DFT results

DFT (r2SCAN) run on As2 Ga1 In3 Sb2 (space group Pmm2) finished: cell volume = 241.8 Å³, number of formula units Z = 1
PET-OMat-S (machine-learned potential) run on Mn6 N2 Pt1 Ta1 (space group P4/mmm) finished: cell volume = 114.1 Å³, number of formula units Z = 1
PET-OMAD-S (machine-learned potential) run on Rb (space group Im-3m) finished: cell volume (2 atoms) = 169.0 Å³, volume per atom = 84.50 Å³
DFT (r2SCAN) run on Ca1 P2 Sn1 (space group I-42d) finished: cell volume = 431.1 Å³, number of atoms in the cell = 16, volume per atom = 26.94 Å³
r²SCAN+U run on KFe2OF5 (space group P4/mmm) finished: cell volume (18 atoms) = 242.8 Å³, volume per atom = 13.49 Å³
DFT (PBEsol) run on Ag1 Au2 Cu1 Sn2 (space group Immm) finished: cell volume = 224.8 Å³, number of formula units Z = 2
r²SCAN+rVV10 run on CsCuF4 (space group C2/c) finished: cell volume = 385.7 Å³, number of formula units Z = 4
DFT (r2SCAN) run on Ba1 Ca9 Ir20 (space group R-3m) finished: cell volume (hexagonal axes) = 3236 Å³, number of formula units Z = 6
DFT (r2SCAN) run on Co4 Ge6 Mn3 (space group Cmm2) finished: cell volume = 345.0 Å³, number of atoms in the cell = 26
DFT (r2SCAN) run on cubic K3Bi finished: cell volume = 637.4 Å³, number of atoms in the cell = 16
DFT (r2SCAN) run on Hf1 N4 Nb1 Sc2 (space group P2/m) finished: cell volume = 89.44 Å³, number of formula units Z = 1, volume per atom = 11.18 Å³
DFT (PBEsol) run on Au2 Cd1 Co1 Zn4 (space group R-3m) finished: cell volume (hexagonal axes, Z = 3) = 354.6 Å³, volume per atom = 14.77 Å³
PET-OMAD-S (machine-learned potential) run on As4 Cu1 Si1 Sn1 Zn1 (space group I-4) finished: cell volume = 358.8 Å³, number of formula units Z = 2, volume per atom = 22.42 Å³
DFT (r2SCAN) run on TaNbAl6 (space group Cmmm) finished: cell volume (16 atoms) = 250.7 Å³, volume per atom = 15.67 Å³
DFT (PBEsol) run on Ag2 Cu1 N1 Te4 (space group P-421m) finished: cell volume (Z = 2) = 395.1 Å³
r²SCAN+D4 run on In3 Pd2 (space group P-3m1) finished: cell volume = 98.85 Å³, number of formula units Z = 1
r²SCAN+D4 run on S3 Sb1 Y1 (space group P21/m) finished: cell volume (10 atoms) = 248.3 Å³
r²SCAN+rVV10 run on Br1 Ir1 Te1 (space group R3m) finished: cell volume (hexagonal axes, 9 atoms) = 232.8 Å³
GFN1-xTB (tight binding) run on N1 V1 (space group P63/mmc) finished: cell volume = 32.19 Å³, number of atoms in the cell = 4, volume per atom = 8.046 Å³
DFT-LDA run on Al3 Sb4 Y1 (space group Pmm2) finished: cell volume (8 atoms) = 229.3 Å³
PBE+D3(BJ) run on Hf1 S4 Sn1 (space group C2/m) finished: cell volume (12 atoms) = 267.3 Å³
hybrid DFT (HSE06) run on Au1 C1 Zr2 (space group R-3m) finished: cell volume (hexagonal axes) = 203.9 Å³, number of atoms in the cell = 12
DFT (r2SCAN) run on Co3Al4 (space group R-3m) finished: cell volume (hexagonal axes) = 266.7 Å³, number of atoms in the cell = 21, volume per atom = 12.70 Å³
r²SCAN+rVV10 run on Ba2OAtF (space group C2/m) finished: cell volume (Z = 4) = 581.2 Å³, volume per atom = 29.06 Å³
DFT (r2SCAN) run on CuPS3 (space group P42/mnm) finished: cell volume = 421.5 Å³, number of atoms in the cell = 20
DFT (PBEsol) run on Si4 Ti1 V1 (space group Amm2) finished: cell volume (Z = 2) = 161.5 Å³, volume per atom = 13.46 Å³
DFT (r2SCAN) run on Co3 Mg2 Ni1 (space group R-3m) finished: cell volume (hexagonal axes, Z = 3) = 237.8 Å³
PET-MAD-S 1.6+D3(BJ) (machine-learned potential) run on Ge3 Si1 (space group P-4m2) finished: cell volume = 87.31 Å³, number of formula units Z = 1, volume per atom = 21.83 Å³
SevenNet-0 (machine-learned potential) run on Co1 Fe1 Mn1 (space group P3m1) finished: cell volume (3 atoms) = 32.43 Å³
r²SCAN+rVV10 run on Ba2IrPdI (space group P-6m2) finished: cell volume (Z = 1) = 160.8 Å³
PBE+D3(BJ) run on Sn2CO2 (space group I-4m2) finished: cell volume = 145.6 Å³, number of formula units Z = 2, volume per atom = 14.56 Å³
hybrid DFT (HSE06) run on Ba1 Sb2 Sr2 (space group P-3m1) (remark: doubtful: two programs disagree under PBEsol) finished: cell volume (Z = 1) = 214.0 Å³